DFT results

[DFT-r2SCAN] CaLaAgSi3 in Fmmm: Drude plasma frequency = 3.1 eV, root-mean-square Fermi velocity = 0.44 ×10⁶ m/s, electron–phonon coupling-weighted log-average phonon energy ħω_log = 17 meV, coupling-weighted RMS phonon energy = 21 meV, product λ⟨ω²⟩ of electron-phonon coupling strength and mean-square phonon energy = 220 meV², phonon energy ħω where cumulative λ(ω) reaches λ/2 = 16 meV
[DFT-r2SCAN] ordered Sc₁.₅In₀.₅N in P6₃/mmc, no. 194: a-axis plasma energy = 5.0 eV, plasma frequency ω_p along c = 1.2 eV
[PBEsol + spin-orbit coupling] indium bismuth telluride In₂BiTe in R-3m, no. 166: a-axis plasma energy = 5.4 eV, plasma frequency ω_p along c = 6.0 eV
[DFT-r2SCAN] hafnium gallium carbide Hf₂GaC in P6₃/mmc, no. 194: Drude plasma frequency = 4.3 eV, root-mean-square Fermi velocity = 0.66 ×10⁶ m/s, density of states at the Fermi level for both spins = 0.26 per eV per atom, λ_e-ph = 0.29, transport EPC parameter = 0.34, phonon energy ħω where cumulative λ_tr(ω) reaches λ_tr/2 = 15 meV